First-principles data

K2TeBr4I2 [C2/m]
functional: PBEsol
unit cell volume: 650.5 Å³
number of atoms in the cell: 18

Ti3Ni5Al4 [Pmm2]
functional: PBEsol
volume of the conventional unit cell: 156.0 Å³
number of formula units Z: 1
volume per atom: 13.00 Å³

ZnTe [F-43m]
functional: r2SCAN+D3(BJ)-ATM
cell volume V: 225.3 Å³
number of formula units Z: 4
volume per atom: 28.16 Å³

Ta3WS8 [P63/mmc, hexagonal]
functional: r2SCAN
volume of the conventional unit cell (Z = 2): 480.5 Å³

NaYbP2S6 [P-1, triclinic]
functional: LDA
volume of the unit cell (20 atoms): 411.2 Å³
volume per atom: 20.56 Å³

CaNi3Zn2 [P6/mmm, hexagonal]
functional: r2SCAN+rVV10
conventional cell volume (Z = 1): 86.16 Å³
volume per atom: 14.36 Å³

ZrSi2 [P6222]
functional: HSE06
unit cell volume (Z = 3): 148.1 Å³
volume per atom: 16.45 Å³

NbWMo2S8 [Cm, monoclinic]
functional: PBE+D3(BJ)
unit cell volume: 416.3 Å³
number of formula units Z: 2

La3Tl5 [Cmcm, orthorhombic]
functional: PBE
cell volume (Z = 4): 983.4 Å³
volume per atom: 30.73 Å³

Pb3SnS3Se [R3m, rhombohedral]
functional: HSE06
cell volume (hexagonal axes): 641.9 Å³
number of atoms in the cell: 24

C20H28I2O4 [P21/c, monoclinic]
functional: rVV10
remark: doubtful
unit cell volume: 1079 Å³
number of formula units Z: 2

Nb3S [Pm-3n]
functional: PBEsol
volume of the unit cell: 124.7 Å³
number of atoms in the cell: 8
volume per atom: 15.58 Å³

Ca2GeS4 [Fddd, orthorhombic]
functional: r2SCAN+D3(BJ)
unit cell volume: 1376 Å³
number of atoms in the cell: 56
volume per atom: 24.58 Å³

Ti19Se20 [P1, triclinic]
functional: r2SCAN
volume of the conventional unit cell (Z = 1): 712.1 Å³

InGa6As3Sb4 [R3m, rhombohedral]
functional: PBEsol
cell volume (hexagonal axes, 42 atoms): 1129 Å³

Y2Hf2Rh3 [R-3m, rhombohedral]
functional: r2SCAN
unit-cell volume (hexagonal axes, Z = 3): 443.5 Å³
volume per atom: 21.12 Å³

ZnCd3At8 [P-3m1]
functional: r2SCAN+D3(BJ)
conventional cell volume (12 atoms): 456.1 Å³

MnS2 [P-3m1, trigonal]
functional: LDA
cell volume V: 44.74 Å³
number of formula units Z: 1

B4P2AsSb [Cm, monoclinic]
functional: PBE
conventional cell volume: 221.9 Å³
number of atoms in the cell: 16

Ag12Zn11AuIn12Se36 [Cm, monoclinic]
functional: r2SCAN+rVV10
cell volume V (Z = 2): 3717 Å³
volume per atom: 25.81 Å³

Rb2YScSe4 [P2/m, monoclinic]
functional: r2SCAN
unit cell volume: 233.5 Å³
number of formula units Z: 1

kotulskite (PdTe) [P63/mmc, hexagonal]
functional: PBEsol
cell volume V: 84.08 Å³
number of formula units Z: 2

TiCo [Pm-3m, cubic]
functional: RPBE
unit cell volume (Z = 1): 27.32 Å³

Ta3NiSi4 [Pm, monoclinic]
functional: PET-OMAD-S (machine-learned potential)
volume of the conventional unit cell (8 atoms): 114.5 Å³
volume per atom: 14.31 Å³

VCo4Al5 [P4/mmm, tetragonal]
functional: PET-OMat-S (machine-learned potential)
unit cell volume: 121.5 Å³
number of atoms in the cell: 10

AlSb [F-43m]
functional: LDA
unit cell volume: 227.3 Å³
number of formula units Z: 4

Ce2O2Se [P-3m1, trigonal]
functional: PBEsol
unit cell volume: 92.74 Å³
number of formula units Z: 1

La2Sc2InGa2N7 [Imm2]
functional: PET-OMAD-S (machine-learned potential)
unit cell volume (28 atoms): 360.5 Å³

AlB2-type HfB2 [P6/mmm]
functional: r2SCAN
unit-cell volume (Z = 1): 29.64 Å³

La2CuGe [Fm-3m, cubic]
functional: AM05
volume of the conventional unit cell: 391.0 Å³
number of atoms in the cell: 16

TaGe [F-43m]
functional: TPSS
unit-cell volume (8 atoms): 198.2 Å³

Ca2S3O3 [C2, monoclinic]
functional: PBEsol
unit-cell volume: 269.7 Å³
number of formula units Z: 2
volume per atom: 16.86 Å³